formula  space group  method  result
TiSi2  I4/mmm  GGA-PBEsol  volume of the conventional unit cell (Z = 2) 83.55 Å³
Pd2Pt7AuAg  Cm  EAM (force field)  volume of the conventional unit cell 332.1 Å³; number of atoms in the cell 22
BaSrTi2O6 (BST50)  R3m  GGA-PBE  volume of the conventional unit cell (hexagonal axes) 385.1 Å³; number of atoms in the cell 30
In5GaN5Sb  P3m1  PET-MAD-S 1.6 (machine-learned potential)  volume of the conventional unit cell 210.5 Å³; number of atoms in the cell 12